Simulation summary

Task: estimate the r2SCAN result for YPO4 (space group P21/c).
Answer: rms displacement along one axis at 298 K (Y) 0.069 Å, rms displacement along one axis at 298 K (P) 0.062 Å and rms displacement along one axis at 298 K (O) 0.085 Å

Q: What does r2SCAN+rVV10 give for BaSrMgAs2 (space group Cmc21)?
A: The rms displacement along one axis at 298 K (Ba) is 0.105 Å, the rms displacement along one axis at 298 K (Sr) is 0.109 Å, the rms displacement along one axis at 298 K (Mg) is 0.109 Å and the rms displacement along one axis at 298 K (As) is 0.099 Å.

Task: estimate the r2SCAN+U result for Ba2CoSi2O7 (space group C2/c).
Answer: rms displacement along one axis at 298 K (Ba) 0.089 Å, rms displacement along one axis at 298 K (Co) 0.086 Å, rms displacement along one axis at 298 K (Si) 0.077 Å and rms displacement along one axis at 298 K (O) 0.100 Å

Q: What does r2SCAN give for Zr4CuP (space group P4/mcc)?
A: The rms displacement along one axis at 298 K (Zr) is 0.074 Å, the rms displacement along one axis at 298 K (Cu) is 0.083 Å and the rms displacement along one axis at 298 K (P) is 0.082 Å.

Q: What does r2SCAN give for SrAl2(PO4)2F2 (space group P212121)?
A: The rms displacement along one axis at 298 K (Sr) is 0.107 Å, the rms displacement along one axis at 298 K (Al) is 0.063 Å, the rms displacement along one axis at 298 K (P) is 0.059 Å, the rms displacement along one axis at 298 K (O) is 0.080 Å and the rms displacement along one axis at 298 K (F) is 0.086 Å.

Q: What does r2SCAN give for SrBi3CuS6 (space group Pmc21)?
A: The rms displacement along one axis at 298 K (Sr) is 0.108 Å, the rms displacement along one axis at 298 K (Bi) is 0.125 Å, the rms displacement along one axis at 298 K (Cu) is 0.139 Å and the rms displacement along one axis at 298 K (S) is 0.106 Å.

Q: What does r2SCAN give for NdZnPO (space group R-3m)?
A: The rms displacement along one axis at 298 K (Nd) is 0.069 Å, the rms displacement along one axis at 298 K (Zn) is 0.093 Å, the rms displacement along one axis at 298 K (P) is 0.077 Å and the rms displacement along one axis at 298 K (O) is 0.079 Å.

Q: What does r2SCAN give for chalcopyrite copper aluminium diselenide?
A: The rms displacement along one axis at 298 K (Cu) is 0.129 Å, the rms displacement along one axis at 298 K (Al) is 0.096 Å and the rms displacement along one axis at 298 K (Se) is 0.095 Å.

Task: estimate the r2SCAN result for SrNi2P2 (space group I4/mmm).
Answer: rms displacement along one axis at 298 K (Sr) 0.091 Å, rms displacement along one axis at 298 K (Ni) 0.095 Å and rms displacement along one axis at 298 K (P) 0.091 Å

Q: What does r2SCAN give for CaCuGeO4·H2O (space group P21/c)?
A: The rms displacement along one axis at 298 K (Ca) is 0.082 Å, the rms displacement along one axis at 298 K (Cu) is 0.080 Å, the rms displacement along one axis at 298 K (Ge) is 0.071 Å, the rms displacement along one axis at 298 K (O) is 0.094 Å and the rms displacement along one axis at 298 K (H) is 0.147 Å.

Q: What does r2SCAN give for Cs3AlO3 (space group P21/c)?
A: The rms displacement along one axis at 298 K (Cs) is 0.159 Å, the rms displacement along one axis at 298 K (Al) is 0.117 Å and the rms displacement along one axis at 298 K (O) is 0.151 Å.

Task: estimate the r2SCAN+rVV10 result for RbPbI3 (rubidium lead triiodide) (space group Pnma).
Answer: rms displacement along one axis at 298 K (Rb) 0.195 Å, rms displacement along one axis at 298 K (Pb) 0.152 Å and rms displacement along one axis at 298 K (I) 0.166 Å